Computed values

- TlPbBiS3 (P21/m): r²SCAN+rVV10 shifted to the HSE06 gap principal refractive index at 589 nm (axis inclined 6° to c) 4.21, index of refraction along b at a wavelength of 589 nm 4.33, refractive index n for 589 nm light polarised nearly normal to the b–c plane 4.54
- SrMo2O4(PO4)2 (P21/c): r²SCAN shifted to the HSE06 gap index of refraction for 589 nm light polarized perpendicular to the bc-plane 1.87, refractive index for 589 nm light polarised parallel to the c-axis 1.96, index of refraction along b at a wavelength of 589 nm 1.99
- Li3Mn2O5 (P-1): r²SCAN+U shifted to the HSE06 gap refractive index at 589 nm for light polarized at 34° to b 2.13, refractive index at 589 nm in a direction 5° from the a axis 2.28, principal refractive index at 589 nm (axis inclined 49° to c) 2.35
- CuGeSbO5 (C2/c): r²SCAN shifted to the HSE06 gap index of refraction along b at a wavelength of 589 nm 1.48, principal refractive index at 589 nm (axis inclined 4° to c) 1.69, refractive index n for 589 nm light polarised nearly normal to the b–c plane 2.00